Crystal; Symmetry; Method; Result
Al1 Nb1 Pt1 Ti1; Pmmm; r²SCAN; ρλ along the worst axis 14.3 ×10⁻¹⁶ Ω m²
Au1 Nb1 S2; P63/mmc; r²SCAN; ρλ along the worst axis 678 ×10⁻¹⁶ Ω m²
Ag4 As3 Ba2 Sb1; P-4m2; r²SCAN; ρλ along the worst axis 149 ×10⁻¹⁶ Ω m²
Ti2MnAl; P4/mmm; r²SCAN; ρλ along the worst axis 33.6 ×10⁻¹⁶ Ω m²
Al8 B1 Ir4; I41/acd; r²SCAN; ρλ along the worst axis 87.3 ×10⁻¹⁶ Ω m²
Sr3Fe2PdO9; P-3m1; r2SCAN+U; "ρλ along the worst axis 50.5 ×10⁻¹⁶ Ω m²; degree of transport spin polarisation 75 %"
Mn1 S8 Zr4; R-3m; r²SCAN; ρλ along the worst axis 59.9 ×10⁻¹⁶ Ω m²
Ce5 P4 S1; Immm; r²SCAN; "ρλ along the worst axis 44.5 ×10⁻¹⁶ Ω m²; degree of transport spin polarisation -38 %"
Sc5Zr; P-62m; r²SCAN; "ρλ along the worst axis 36.3 ×10⁻¹⁶ Ω m²; degree of transport spin polarisation -13 %"
Ge4 Ni15 Zn1; P4/mmm; r²SCAN; "ρλ along the worst axis 43.6 ×10⁻¹⁶ Ω m²; degree of transport spin polarisation 22 %"
Al1 Fe2 Ga1 Ni2 Ti2; P-4m2; r²SCAN; ρλ along the worst axis 16.2 ×10⁻¹⁶ Ω m²
As7 Cu9 Mn3 Pr2; P-6; r²SCAN; "ρλ along the worst axis 205 ×10⁻¹⁶ Ω m²; degree of transport spin polarisation -1 %"
Ca1 Ga12 Ir6; R-3m; r²SCAN; ρλ along the worst axis 25.3 ×10⁻¹⁶ Ω m²
La2Ir4SnSi3; P-4m2; r²SCAN; ρλ along the worst axis 40.8 ×10⁻¹⁶ Ω m²
Cu1 Se4 Te1; P2/c; r2SCAN+rVV10; ρλ along the worst axis 52.2 ×10⁻¹⁶ Ω m²
Ag2 Sb1 Te5; P-1; r2SCAN+rVV10; ρλ along the worst axis 16.0 ×10⁻¹⁶ Ω m²
Mg2 Pd3 Sn1; R-3m; r²SCAN; ρλ along the worst axis 38.2 ×10⁻¹⁶ Ω m²
Ga5 La1 Ni2; Immm; r²SCAN; ρλ along the worst axis 19.1 ×10⁻¹⁶ Ω m²
As1 Bi2 Hf4 P1; P-3m1; r²SCAN; ρλ along the worst axis 58.2 ×10⁻¹⁶ Ω m²
Ru2TiSi; P4/mmm; r²SCAN; ρλ along the worst axis 128 ×10⁻¹⁶ Ω m²
Bi1 Fe2 O8 Os1; Cmmm; r2SCAN+U; ρλ along the worst axis 917 ×10⁻¹⁶ Ω m²
Al1 Hf4 Pd1; I422; r²SCAN; ρλ along the worst axis 26.6 ×10⁻¹⁶ Ω m²
Gd1 Pd1 Sn1; Pnma; r²SCAN; ρλ along the worst axis 30.0 ×10⁻¹⁶ Ω m²
Ca2 Cu4 Ge1 Sn3; P-4m2; r²SCAN; ρλ along the worst axis 17.3 ×10⁻¹⁶ Ω m²
Ca1 Sc3 Se4; Cmmm; r²SCAN; ρλ along the worst axis 15.7 ×10⁻¹⁶ Ω m²
Ca1 Sc1 Zn2; P4/mmm; r²SCAN; ρλ along the worst axis 19.6 ×10⁻¹⁶ Ω m²
La3 Pd2 Pt1; Cmmm; r²SCAN; ρλ along the worst axis 13.1 ×10⁻¹⁶ Ω m²
Cu1 Ti1 Zn1 Zr1; Pma2; r²SCAN; "ρλ along the worst axis 30.0 ×10⁻¹⁶ Ω m²; degree of transport spin polarisation -11 %"
Li1 Rh2 Si2; P4/mbm; r²SCAN; ρλ along the worst axis 21.1 ×10⁻¹⁶ Ω m²
Au3 Ca8 Pd2; Cmmm; r²SCAN; ρλ along the worst axis 35.6 ×10⁻¹⁶ Ω m²
Ir2 Zn3; C2/m; r²SCAN; ρλ along the worst axis 17.4 ×10⁻¹⁶ Ω m²
SnNb3S6; P63/mcm; r²SCAN; ρλ along the worst axis 724 ×10⁻¹⁶ Ω m²